Compound  Symmetry  Theory  Weak magnetisation μ0M [mT]
PbTcO₃  Imma, no. 74  PBEsol  6.2